| Formula | Theory | Result |
|---|---|---|
| cesium-I | revTPSS | unit-cell volume (2 atoms) 240.2 Å³; volume per atom 120.1 Å³ |
| α-quartz silica | PBE+D3 | unit-cell volume 110.3 Å³; number of atoms in the cell 9 |